First-principles data

At the r2SCAN meta-GGA level, Ag4CdSi2S7 (Cc) (remark: signs depend on the cell's orientation) shows a SHG coefficient d33 of -15.7 pm/V, a SHG coefficient d11 of 15.3 pm/V, a SHG coefficient d31 of 7.85 pm/V, a SHG coefficient d12 of -7.71 pm/V, a SHG coefficient d32 of -0.33 pm/V and a SHG coefficient d13 of 0.20 pm/V.

At the r2SCAN+rVV10 level, 2H-WS2 (P63/mmc) (600 K) shows an intragrain lattice thermal conductivity along a for a grain size of 100 nm of 36 W/m·K, a κL along b in a single 100 nm grain of 36 W/m·K and a single-grain lattice thermal conductivity κl (c axis, 100 nm grain) of 0.56 W/m·K.

At the r2SCAN meta-GGA level, amorphous zirconium yttrium lanthanum oxide (Zr0.37Y0.33La0.3O1.685) (remark: a learned potential made the glass) shows an ε(0) of 22.621.

At the r2SCAN meta-GGA level, rubidium potassium ruthenium oxide (RbKRuO4) (P21/m) shows an E_above_hull of 40 meV/atom, a cohesive energy of 4.20 eV atom⁻¹ and a ρ of 3.36 g/cm3.

At the r2SCAN+rVV10 level, rubidium cerium scandium selenide (RbCeScSe5) (Cmcm) shows an energy separation ΔE to the next valence band of 0.23 eV.

According to r2SCAN meta-GGA, Ni9SnSb2 (P4/mmm) has a reflectance at a wavelength of 450 nm of 46 %, a reflectance at a wavelength of 550 nm of 60 %, a reflectance at a wavelength of 633 nm of 66 % and a reflectance at a wavelength of 650 nm of 67 %.

At the r2SCAN shifted to the HSE06 gap level, Ba2Sb2O7 (Imma) shows a n(0) of 1.93, an optical permittivity ε_opt of 3.73, a refractive index n (λ = 589 nm) of 1.97, a long-wavelength Δn of 0.021, a Δn(589 nm) of 0.022 and an Abbe number (νd) of 31.

At the r2SCAN+U+rVV10 level, the (103) surface plane of vanadium oxide (V7O13) (P-1) shows a surface ionization potential of 5.33 eV.

According to r2SCAN with HSE06 band edges, Si vacancy in Cu2ZnSiTeS3 (Cm) (remark: further charges may be stable) has a zero-phonon line for electron capture in charge state +1 of 1.28 eV, a Franck-Condon shift dFC for capture of an electron by a center of charge +1 of 0.49 eV, an average phonon energy for electron capture in charge state +1 of 21 meV, a Huang–Rhys factor (lower bound) for electron capture in the +1 charge state of 23.8, a classical barrier for nonradiative electron capture in the +1 charge state of 0.31 eV and an emission peak energy for radiative electron capture in charge state +1 of 0.78 eV.

According to r2SCAN meta-GGA, Zr4ON3 (Cmmm) has a centroid of the Zr-projected phonon DOS of 184 cm⁻¹, a centroid of the O-projected phonon DOS of 341 cm⁻¹ and a centroid of the N-projected phonon DOS of 478 cm⁻¹.

At the r2SCAN meta-GGA level, Zr6NiSn2 (P-62m) shows a mean Bader effective charge QB of Zr of 0.95 e, a mean Bader effective charge QB of Ni of -2.18 e and a mean Bader effective charge QB of Sn of -1.77 e.

According to diffusion Monte Carlo on cohesion (with LDA's fixed nodes), strontium sulfide (SrS2) (I4/mcm) has an E_coh (DMC) of 4.15 eV atom⁻¹.

According to MS1, GaAlBP3 (P3m1) has a volume per atom of 17.5 A^3/atom.

According to r2SCAN+DMFT at 600 K with a fixed double counting, actinium iron germanide (Ac3Fe2Ge6) (P-4m2) (double counting: fixed, bands: r2scan, kelvin: 600) has a magnetic-ion PDOS normalized to the total DOS at the poorer DMFT gap edge (0 when the gap is absent or determined by a wide band) of 0.00 %.

According to r2SCAN meta-GGA, potassium americium niobium oxide (KAm2NbO6) (C2/m) has a mean K Bader volume of 17.6 Å³, a mean Am Bader volume of 17.7 Å³, a mean Nb Bader volume of 10.4 Å³ and a mean O Bader volume of 14.3 Å³.

According to PET-OMat-S (machine-learned potential), ordered Hg0.25Mg0.75Se0.25Te0.75 (P3m1) has a compression modulus of 36 GPa.